Calculated properties

LaYPd4Sn2 in P-6m2; r²SCAN; bulk modulus K 103 GPa
NaCl-type stannous telluride; LAK; bulk modulus K 35 GPa [measured: bulk modulus 45.7 GPa (cubic, single crystal, 80 K, from single-crystal elastic constants)]
Mo2Ga4Al3 in C2/m; r²SCAN; bulk modulus K 142 GPa
Ca2LaMg5 in I4/mmm; r²SCAN; bulk modulus K 31 GPa
SrCu6Al6 in Immm; r²SCAN; bulk modulus K 105 GPa
orthorhombic dinickel silicide; r2SCAN+D4; bulk modulus K 223 GPa [measured: bulk modulus 147 GPa (orthorhombic Pbnm, x-ray diffraction)]
CaMg3Ag2 in P6/mmm; r²SCAN; bulk modulus K 46 GPa
GdTe2 in P4/nmm; r²SCAN; bulk modulus K 61 GPa
Mo6AlPt in Pm-3, 1 + 1 superlattice; EAM (force field); bulk modulus K 231 GPa
BaSrAgBi in F-43m; AM05; bulk modulus K 31 GPa
Ba4Au3Sn in Pmm2; r²SCAN; bulk modulus K 32 GPa
NaTlF4 in P3121; r²SCAN; bulk modulus K 66 GPa
Sc4Al4O11 in P1; r²SCAN; bulk modulus K 209 GPa
CuP10 in P-1; r2SCAN+rVV10; bulk modulus K 29 GPa
CaCuAs in P-6m2; r²SCAN; bulk modulus K 71 GPa
Cu3TaS2Te2 in Cmm2; GGA-PBEsol; bulk modulus K 42 GPa